First-principles data

1. a-Fe-B-Ni (10 at.% B and 6 at.% Ni, balance Fe): DFT (r2SCAN) (remark: a learned potential made the glass) harmonic cV at 100 K 0.236 J/(g K), harmonic cV at 150 K 0.330 J/(g K), harmonic cV at 200 K 0.382 J/(g K), harmonic cV at 250 K 0.412 J/(g K), harmonic cV at 300 K 0.431 J/(g K), harmonic cV at 400 K 0.453 J/(g K)
2. melt-quenched amorphous Sn-Ge-Zn-O (cation ratio Sn:Ge:Zn = 50:30:20): r²SCAN+rVV10 (remark: a learned potential made the glass) harmonic cV at 500 K 0.502 J/(g K), harmonic cV at 600 K 0.520 J/(g K)
3. melt-quenched amorphous Al22.4Si17.6O42.6N17.4: r²SCAN+rVV10 (remark: a learned potential made the glass) harmonic cV at 500 K 0.990 J/(g K), harmonic cV at 600 K 1.05 J/(g K)
4. melt-quenched amorphous Ti-Bi-O (cation ratio Ti:Bi = 60:40): r²SCAN+rVV10 (remark: a learned potential made the glass) harmonic cV at 500 K 0.445 J/(g K), harmonic cV at 600 K 0.459 J/(g K)
5. amorphous Ni78P14W8: DFT (r2SCAN) (remark: a learned potential made the glass) harmonic cV at 500 K 0.371 J/(g K), harmonic cV at 600 K 0.375 J/(g K)
6. melt-quenched amorphous Sn-In-Ga-Si-O (cation ratio Sn:In:Ga:Si = 35:26:24:15): r²SCAN+rVV10 (remark: a learned potential made the glass) harmonic cV at 500 K 0.500 J/(g K), harmonic cV at 600 K 0.519 J/(g K)
7. melt-quenched amorphous Se-Ge-Si-Sb (20 at.% Ge, 16 at.% Si and 7 at.% Sb, balance Se): r²SCAN+rVV10 (remark: a learned potential made the glass) harmonic cV at 100 K 0.220 J/(g K), harmonic cV at 150 K 0.267 J/(g K), harmonic cV at 200 K 0.293 J/(g K), harmonic cV at 250 K 0.308 J/(g K), harmonic cV at 300 K 0.318 J/(g K), harmonic cV at 400 K 0.328 J/(g K)
8. melt-quenched amorphous Ta-W-Ge-O (cation ratio Ta:W:Ge = 56:25:19): r²SCAN+rVV10 (remark: a learned potential made the glass) harmonic cV at 500 K 0.379 J/(g K), harmonic cV at 600 K 0.394 J/(g K)
9. melt-quenched amorphous Si39O26.8N34.1: r²SCAN+rVV10 (remark: a learned potential made the glass) harmonic cV at 100 K 0.188 J/(g K), harmonic cV at 150 K 0.340 J/(g K), harmonic cV at 200 K 0.478 J/(g K), harmonic cV at 250 K 0.599 J/(g K), harmonic cV at 300 K 0.702 J/(g K), harmonic cV at 400 K 0.857 J/(g K)
10. melt-quenched amorphous Al-Sr-O (cation ratio Al:Sr = 75:25): r²SCAN+rVV10 (remark: a learned potential made the glass) harmonic cV at 100 K 0.236 J/(g K), harmonic cV at 150 K 0.366 J/(g K), harmonic cV at 200 K 0.475 J/(g K), harmonic cV at 250 K 0.564 J/(g K), harmonic cV at 300 K 0.633 J/(g K), harmonic cV at 400 K 0.729 J/(g K)
11. a-Fe-Y-B-Si (20 at.% Y, 13 at.% B and 12 at.% Si, balance Fe): DFT (r2SCAN) (remark: a learned potential made the glass) harmonic cV at 100 K 0.240 J/(g K), harmonic cV at 150 K 0.323 J/(g K), harmonic cV at 200 K 0.371 J/(g K), harmonic cV at 250 K 0.399 J/(g K), harmonic cV at 300 K 0.418 J/(g K), harmonic cV at 400 K 0.439 J/(g K)
12. melt-quenched amorphous Zn-Ga-W-In-O (cation ratio Zn:Ga:W:In = 36:33:17:14): r²SCAN+rVV10 (remark: a learned potential made the glass) harmonic cV at 100 K 0.193 J/(g K), harmonic cV at 150 K 0.272 J/(g K), harmonic cV at 200 K 0.331 J/(g K), harmonic cV at 250 K 0.376 J/(g K), harmonic cV at 300 K 0.410 J/(g K), harmonic cV at 400 K 0.454 J/(g K)
13. melt-quenched amorphous Hf-Ti-Zr-Sc-O (cation ratio Hf:Ti:Zr:Sc = 49:23:16:12): r²SCAN+rVV10 (remark: a learned potential made the glass) harmonic cV at 100 K 0.143 J/(g K), harmonic cV at 150 K 0.222 J/(g K), harmonic cV at 200 K 0.285 J/(g K), harmonic cV at 250 K 0.332 J/(g K), harmonic cV at 300 K 0.367 J/(g K), harmonic cV at 400 K 0.411 J/(g K)
14. melt-quenched amorphous Si21.5Zr10Al8.4O29.5N30.7: r²SCAN+rVV10 (remark: a learned potential made the glass) harmonic cV at 100 K 0.188 J/(g K), harmonic cV at 150 K 0.315 J/(g K), harmonic cV at 200 K 0.425 J/(g K), harmonic cV at 250 K 0.517 J/(g K), harmonic cV at 300 K 0.591 J/(g K), harmonic cV at 400 K 0.699 J/(g K)
15. melt-quenched amorphous IGZO (Ga:In:Zn = 45:45:10): r²SCAN+rVV10 (remark: a learned potential made the glass) harmonic cV at 500 K 0.488 J/(g K), harmonic cV at 600 K 0.503 J/(g K)
16. melt-quenched amorphous Ti-Ta-O (cation ratio Ti:Ta = 86:14): r²SCAN+rVV10 (remark: a learned potential made the glass) harmonic cV at 500 K 0.679 J/(g K), harmonic cV at 600 K 0.705 J/(g K)
17. melt-quenched amorphous Si-Al-Ca-O (cation ratio Si:Al:Ca = 59:31:10): r²SCAN+rVV10 (remark: a learned potential made the glass) harmonic cV at 100 K 0.268 J/(g K), harmonic cV at 150 K 0.423 J/(g K), harmonic cV at 200 K 0.552 J/(g K), harmonic cV at 250 K 0.659 J/(g K), harmonic cV at 300 K 0.747 J/(g K), harmonic cV at 400 K 0.879 J/(g K)
18. melt-quenched amorphous Ga-Sn-O (cation ratio Ga:Sn = 59:41): r²SCAN+rVV10 (remark: a learned potential made the glass) harmonic cV at 100 K 0.176 J/(g K), harmonic cV at 150 K 0.265 J/(g K), harmonic cV at 200 K 0.336 J/(g K), harmonic cV at 250 K 0.389 J/(g K), harmonic cV at 300 K 0.429 J/(g K), harmonic cV at 400 K 0.481 J/(g K)
19. melt-quenched amorphous Zn-Sn-W-O (cation ratio Zn:Sn:W = 56:34:10): r²SCAN+rVV10 (remark: a learned potential made the glass) harmonic cV at 100 K 0.187 J/(g K), harmonic cV at 150 K 0.268 J/(g K), harmonic cV at 200 K 0.329 J/(g K), harmonic cV at 250 K 0.374 J/(g K), harmonic cV at 300 K 0.408 J/(g K), harmonic cV at 400 K 0.450 J/(g K)
20. amorphous Si64H25C11 at 2.160 g/cm³: r²SCAN+rVV10 (remark: a learned potential made the glass; the alloy has partly unmixed) harmonic cV at 100 K 0.308 J/(g K), harmonic cV at 150 K 0.485 J/(g K), harmonic cV at 200 K 0.626 J/(g K), harmonic cV at 250 K 0.733 J/(g K), harmonic cV at 300 K 0.813 J/(g K), harmonic cV at 400 K 0.924 J/(g K)
21. a-Ni-Zr-Si (35 at.% Zr and 8 at.% Si, balance Ni): DFT (r2SCAN) (remark: a learned potential made the glass) harmonic cV at 500 K 0.360 J/(g K), harmonic cV at 600 K 0.362 J/(g K)
22. melt-quenched amorphous Te-Sb (49 at.% Sb, balance Te): r²SCAN+rVV10 (remark: a learned potential made the glass) harmonic cV at 500 K 0.198 J/(g K), harmonic cV at 600 K 0.199 J/(g K)
23. melt-quenched amorphous Ge2As5Se3: r²SCAN+rVV10 (remark: a learned potential made the glass) harmonic cV at 100 K 0.219 J/(g K), harmonic cV at 150 K 0.268 J/(g K), harmonic cV at 200 K 0.292 J/(g K), harmonic cV at 250 K 0.304 J/(g K), harmonic cV at 300 K 0.311 J/(g K), harmonic cV at 400 K 0.319 J/(g K)
24. amorphous W58Cu25Fe17: DFT (r2SCAN) (remark: a learned potential made the glass; some cells are partly ordered) harmonic cV at 100 K 0.125 J/(g K), harmonic cV at 150 K 0.154 J/(g K), harmonic cV at 200 K 0.168 J/(g K), harmonic cV at 250 K 0.175 J/(g K), harmonic cV at 300 K 0.179 J/(g K), harmonic cV at 400 K 0.183 J/(g K)
25. amorphous Ge13Se51Te36: r²SCAN+rVV10 (remark: a learned potential made the glass) harmonic cV at 500 K 0.257 J/(g K), harmonic cV at 600 K 0.258 J/(g K)
26. melt-quenched amorphous Y-Zr-Hf-O (cation ratio Y:Zr:Hf = 43:43:14): r²SCAN+rVV10 (remark: a learned potential made the glass) harmonic cV at 500 K 0.480 J/(g K), harmonic cV at 600 K 0.494 J/(g K)
27. a-Co-Nb (14 at.% Nb, balance Co): DFT (r2SCAN) (remark: a learned potential made the glass; some cells are partly ordered) harmonic cV at 100 K 0.223 J/(g K), harmonic cV at 150 K 0.296 J/(g K), harmonic cV at 200 K 0.332 J/(g K), harmonic cV at 250 K 0.351 J/(g K), harmonic cV at 300 K 0.363 J/(g K), harmonic cV at 400 K 0.375 J/(g K)
28. amorphous Si54Li30Al16 oxide: r²SCAN+rVV10 (remark: a learned potential made the glass) harmonic cV at 500 K 1.10 J/(g K), harmonic cV at 600 K 1.17 J/(g K)
29. melt-quenched amorphous Si:H (30 at.% H, density 1.919 g/cm³): r²SCAN+rVV10 (remark: a learned potential made the glass) harmonic cV at 500 K 1.01 J/(g K), harmonic cV at 600 K 1.06 J/(g K)
30. a-Fe-B-Co-Hf (31 at.% B, 13 at.% Co and 10 at.% Hf, balance Fe): DFT (r2SCAN) (remark: a learned potential made the glass) harmonic cV at 500 K 0.423 J/(g K), harmonic cV at 600 K 0.433 J/(g K)
31. a-Fe-B-Ni (10 at.% B and 7 at.% Ni, balance Fe): DFT (r2SCAN) (remark: a learned potential made the glass) harmonic cV at 500 K 0.463 J/(g K), harmonic cV at 600 K 0.469 J/(g K)
32. amorphous Zn74In13W13 oxide: r²SCAN+rVV10 (remark: a learned potential made the glass) harmonic cV at 500 K 0.485 J/(g K), harmonic cV at 600 K 0.499 J/(g K)